Computed values

formula  space group  case  theory  remark  substitutional energy [eV]
Nb5Si3  P63/mcm  Co substituting for Si, 1 in 12  DFT-PBEsol  -  1.59
In7P6As  Imm2  indium-site germanium (Ge_In) (site 3 of 4), 1 in 14  DFT-HSE06  doubtful  1.54
Hf4ZrCu  P4/mmm  Ti substituting for Zr, 1 in 4  AM05  doubtful: it includes the strain energy of another functional's geometry  0.23
Sr2MgZn  R3m  Ca substituting for Mg, 1 in 7  rev-vdW-DF2  doubtful: it includes the strain energy of another functional's geometry  0.72